Simulation summary

| formula | space group | functional | result |
|---|---|---|---|
| rock salt SrS | - | SevenNet-l3i5+D3(BJ) (machine-learned potential) | cell volume V 214.9 Å³; number of formula units Z 4 |
| In₄Cu₅Ni₃ | P3̄m1, No. 164 | r²SCAN+rVV10 | cell volume V 168.1 Å³; number of formula units Z 1; volume per atom 14.01 Å³ |
| SrBiO2Br | Cmcm | rev-vdW-DF2 | cell volume V (Z = 4) 422.2 Å³; volume per atom 21.11 Å³ |
| Si | P222₁, No. 17 | r²SCAN | cell volume V (18 atoms) 373.3 Å³ |
| AlIr₆Zn₅ | Immm, No. 71 | PET-OMat-S (machine-learned potential) | cell volume V (24 atoms) 334.7 Å³ |
| B2 NiAl | Pm-3m | r²SCAN | cell volume V (Z = 1) 23.42 Å³; volume per atom 11.71 Å³ |
| LuH₃O₃ | P6₃, No. 173 | MACE-MPA-0 (machine-learned potential) | cell volume V 115.7 Å³; number of formula units Z 2; volume per atom 8.266 Å³ |
| CdIn2Po4 | I-4 | r²SCAN+rVV10 | cell volume V (Z = 2) 529.5 Å³; volume per atom 37.82 Å³ |
| MoPbLiF₆ | P3̄1c, No. 163 | r²SCAN+U | cell volume V (Z = 2) 264.8 Å³ |
| Al₆NiRh₃Co₂ | Pm, No. 6 | PET-OMat-S (machine-learned potential) | cell volume V (Z = 1) 152.4 Å³; volume per atom 12.70 Å³ |
| AlGa₂InSb₄ | R3m, No. 160 | SevenNet-0 (machine-learned potential) | cell volume V (hexagonal axes) 759.9 Å³; number of atoms in the cell 24; volume per atom 31.66 Å³ |
| NbMnBr₆ | C2, No. 5 | r²SCAN+U+rVV10 | cell volume V 468.5 Å³; number of atoms in the cell 16 |
| SnCo₃Zr₂ | P6₃/mmc, No. 194 | r²SCAN | cell volume V 192.7 Å³; number of atoms in the cell 12 |
| LaTaN2O | Pmc21 | HSE06 | cell volume V (10 atoms) 132.5 Å³; volume per atom 13.25 Å³ |
| CrNaK₂Cl₆ | Fm3̄m, No. 225 | r²SCAN+U+rVV10 | cell volume V (Z = 4) 991.2 Å³ |
| CsAu | Fm-3m | r²SCAN | cell volume V (8 atoms) 384.7 Å³; volume per atom 48.09 Å³ |